- LiAgAl2S4 [I-4]: r2SCAN unit cell volume 328.5 Å³, number of formula units Z 2